Ta4Cu3 (P6/mmm, #191) was studied in SevenNet-l3i5 (machine-learned potential), where its cell volume V equals 107.7 Å³ and its number of atoms in the cell equals 7.

Within r2SCAN, MgCu2 (P63/mmc) is found to have a cell volume V of 168.4 Å³ and a number of atoms in the cell of 12.

BaSrCu2Sb2 (P-3m1) was studied in r2SCAN+rVV10, where its cell volume V equals 162.8 Å³ and its number of formula units Z equals 1.

Within BEEF-vdW, WGe2 (I4/mmm) is found to have a cell volume V (Z = 2) of 92.88 Å³ and a volume per atom of 15.48 Å³.

Within PBEsol, V2PdAuS4 (P-31m) is found to have a cell volume V (24 atoms) of 378.1 Å³ and a volume per atom of 15.75 Å³.

Ba2NF (R-3m, #166) was studied in r2SCAN+rVV10, where its cell volume V (hexagonal axes) equals 269.9 Å³ and its number of formula units Z equals 3.

Mo3Fe3CH2 (Fd-3m, #227) was studied in r2SCAN, where its cell volume V (144 atoms) equals 1462 Å³.

Sc11Ag4In9 (Cmmm, #65) was studied in r2SCAN, where its cell volume V equals 1036 Å³, its number of formula units Z equals 2 and its volume per atom equals 21.59 Å³.

Within revPBE+D3(BJ), alpha-SnO is found to have a cell volume V (4 atoms) of 70.22 Å³.

W2In2GaC (Amm2) was studied in PBEsol, where its cell volume V (12 atoms) equals 205.9 Å³.

Within r2SCAN, ScNbO4 (I-4m2) is found to have a cell volume V (Z = 2) of 157.8 Å³.

Within r2SCAN, NaAgSe (Pnma) is found to have a cell volume V of 255.8 Å³, a number of formula units Z of 4 and a volume per atom of 21.32 Å³.

Pd6Au2Ag (C2/m, #12) was studied in SevenNet-l3i5 (machine-learned potential), where its cell volume V equals 292.8 Å³ and its number of formula units Z equals 2.

Ti2AuNiCu2In2 (P-4m2, #115) was studied in SevenNet-l3i5 (machine-learned potential), where its cell volume V (Z = 1) equals 126.1 Å³.

B19 MoIr (Pmma, #51) was studied in MACE-MPA-0 (machine-learned potential), where its cell volume V equals 59.52 Å³, its number of atoms in the cell equals 4 and its volume per atom equals 14.88 Å³.

Cs2CoF6 (Fm-3m) was studied in r2SCAN+U, where its cell volume V equals 706.3 Å³ and its number of formula units Z equals 4.

LiCd2InTe4 (I-42m, #121) was studied in r2SCAN+rVV10, where its cell volume V equals 537.4 Å³, its number of atoms in the cell equals 16 and its volume per atom equals 33.59 Å³.

Y2Si (Cmcm) was studied in r2SCAN, where its cell volume V (Z = 4) equals 313.6 Å³.

Within MACE-MPA-0 (machine-learned potential), WO3 (R-3c) is found to have a cell volume V (hexagonal axes) of 341.4 Å³ and a number of atoms in the cell of 24.

W3Pd (Pm-3n) was studied in PBEsol, where its cell volume V equals 122.9 Å³ and its number of formula units Z equals 2.

RuP2 (Immm) was studied in vdW-DF, where its cell volume V (6 atoms) equals 96.13 Å³.

Pt2NiCuAl5 (P3m1, #156) was studied in PBE, where its cell volume V (9 atoms) equals 150.4 Å³.

Within vdW-DF3-opt2, RbBiSTe (R3m) is found to have a cell volume V (hexagonal axes, 12 atoms) of 396.9 Å³.

ZrTe2 (P-3m1, #164) was studied in vdW-DF3-opt2, where its cell volume V (Z = 1) equals 88.56 Å³.

Rb3SiF7 (Pm-3m, #221) was studied in r2SCAN, where its cell volume V (11 atoms) equals 193.7 Å³.

PbTiO3 (Amm2, #38) was studied in PBE, where its cell volume V (Z = 2) equals 130.7 Å³.

Within PBEsol, Cs4TlCl5 (I4) is found to have a cell volume V of 783.7 Å³ and a number of formula units Z of 2.

Within MACE-MPA-0 (machine-learned potential), C15 ZrZn2 (Fd-3m, #227) is found to have a cell volume V (Z = 8) of 400.7 Å³ and a volume per atom of 16.70 Å³.

Ti3O3N2 (Cmcm, #63) was studied in r2SCAN, where its cell volume V equals 365.4 Å³ and its number of atoms in the cell equals 32.

ZnSb3O8 (P-421m, #113) was studied in r2SCAN, where its cell volume V equals 285.8 Å³ and its number of formula units Z equals 2.

Within rVV10, V3S2Se3Te (Cm, #8) is found to have a cell volume V (Z = 2) of 375.0 Å³.

Within PBEsol, Pd2HfGa (Fm-3m, #225) is found to have a cell volume V of 254.7 Å³, a number of atoms in the cell of 16 and a volume per atom of 15.92 Å³.